First-principles data

V₃CuN in No. 221; LAK; unit-cell volume (5 atoms) 60.35 Å³
RhAl₃ in No. 166; DFT-PBEsol; unit cell volume (hexagonal axes, Z = 3) 181.1 Å³; volume per atom 15.09 Å³